Computed values

With r2SCAN+rVV10, we obtain for PbCl2-type BaBrCl (No. 62) (T/K = 300) a cubic anharmonic force as a percentage of the harmonic force at classical thermal displacements of 24, a four-phonon percentage of the total scattering rate of heat-carrying phonons of 14 and a tunnelling contribution as a percentage of thermal conductivity of 23.
Calculations on BaBiO(BO3) (No. 12) (T/K = 300) with DFT-r2SCAN yield a cubic anharmonic force as a percentage of the harmonic force at classical thermal displacements of 15, a four-phonon percentage of the total scattering rate of heat-carrying phonons of 10 and a tunnelling contribution as a percentage of thermal conductivity of 14.